Calculated properties

[r²SCAN] trigonal CdO6TiU in P-31c, #163: Cd 4d PDOS per atom integrated over occupied states = 9.9, cadmium 4d band centre (filled states only, valence band top at zero) = -6.31 eV, U 6d PDOS per atom integrated over occupied states = 1.6, uranium 6d band centre (filled states only, valence band top at zero) = -3.44 eV, U 5f PDOS per atom integrated over occupied states = 2.5, uranium 5f band centre (filled states only, valence band top at zero) = -1.83 eV
[r²SCAN+rVV10] Y2MnCo in R3m: Y 4d PDOS per atom integrated over occupied states = 2.0, barycentre of the filled part of the Y 4d band referenced to the Fermi energy = -1.52 eV, Mn 3d PDOS per atom integrated over occupied states = 5.8, barycentre of the filled part of the Mn 3d band referenced to the Fermi energy = -2.22 eV, Co 3d PDOS per atom integrated over occupied states = 7.9, barycentre of the filled part of the Co 3d band referenced to the Fermi energy = -1.74 eV
[r²SCAN] NiRuP in P4/nmm: Ni 3d PDOS per atom integrated over occupied states = 8.8, barycentre of the filled part of the Ni 3d band referenced to the Fermi energy = -2.17 eV, Ru 4d PDOS per atom integrated over occupied states = 7.3, barycentre of the filled part of the Ru 4d band referenced to the Fermi energy = -2.98 eV, P 3p PDOS per atom integrated over occupied states = 3.5, barycentre of the filled part of the P 3p band referenced to the Fermi energy = -5.76 eV
[r²SCAN] orthorhombic Al5Ba2Zn3 in Ibam, #72: Ba 5p PDOS per atom integrated over occupied states = 6.0, barycentre of the filled part of the Ba 5p band referenced to the Fermi energy = -13.22 eV, Zn 3d PDOS per atom integrated over occupied states = 10, barycentre of the filled part of the Zn 3d band referenced to the Fermi energy = -7.34 eV, Al 3p PDOS per atom integrated over occupied states = 2.8, barycentre of the filled part of the Al 3p band referenced to the Fermi energy = -2.43 eV
[r²SCAN] orthorhombic As3BaCu2Zn2 in Cmcm, #63: As 4s PDOS per atom integrated over occupied states = 1.8, barycentre of the filled part of the As 4s band referenced to the Fermi energy = -11.03 eV, As 4p PDOS per atom integrated over occupied states = 4.5, barycentre of the filled part of the As 4p band referenced to the Fermi energy = -3.03 eV
[r²SCAN+U] rhombohedral B7Co3IO13 in R3c, #161: Co 3d PDOS per atom integrated over occupied states = 7.2, cobalt 3d band centre (filled states only, valence band top at zero) = -2.65 eV, B 2p PDOS per atom integrated over occupied states = 1.1, boron 2p band centre (filled states only, valence band top at zero) = -6.07 eV, O 2p PDOS per atom integrated over occupied states = 5.0, oxygen 2p band centre (filled states only, valence band top at zero) = -3.89 eV
[r²SCAN] tetragonal Al4Cu3Rh in P4/mmm, #123: Rh 4d PDOS per atom integrated over occupied states = 8.6, barycentre of the filled part of the Rh 4d band referenced to the Fermi energy = -3.47 eV, Cu 3d PDOS per atom integrated over occupied states = 9.7, barycentre of the filled part of the Cu 3d band referenced to the Fermi energy = -4.41 eV, Al 3p PDOS per atom integrated over occupied states = 2.4, barycentre of the filled part of the Al 3p band referenced to the Fermi energy = -4.76 eV
[r²SCAN] La2Pd4Ga5 in Fmmm: La 5d PDOS per atom integrated over occupied states = 2.1, barycentre of the filled part of the La 5d band referenced to the Fermi energy = -2.41 eV, La 4f PDOS per atom integrated over occupied states = 0.2, barycentre of the filled part of the La 4f band referenced to the Fermi energy = -2.04 eV, Pd 4d PDOS per atom integrated over occupied states = 9.2, barycentre of the filled part of the Pd 4d band referenced to the Fermi energy = -3.42 eV